Calculated properties

compound	symmetry	case	theory	result
orthorhombic GaHoPd	Pnma	-	r2SCAN	Ho 5d PDOS at EF (states/eV/Ho atom) 0.60; Pd 4d PDOS at EF (states/eV/Pd atom) 0.19; Ga 4s PDOS at EF (states/eV/Ga atom) 0.042; Ga 4p PDOS at EF (states/eV/Ga atom) 0.63
orthorhombic Al₄O₇Pb	Pmn2₁	-	r2SCAN	magnetic moment per atom 0.0 μB per atom
monoclinic C₆Ca₁₁Si₆	P2₁/c	-	HSE06	calculated energy gap 0.0 eV
trigonal O₆TeTiZn	P3̄1c	n-type conduction	r2SCAN+SOC	absolute Seebeck coefficient S(T = 900 K) at doping level N = 1e+18 cm⁻³ -715 μV/K; absolute Seebeck coefficient S(T = 900 K) at doping level N = 1e+19 cm⁻³ -517 μV/K; absolute Seebeck coefficient S(T = 900 K) at doping level N = 1e+20 cm⁻³ -322 μV/K; absolute Seebeck coefficient S(T = 900 K) at doping level N = 1e+21 cm⁻³ -144 μV/K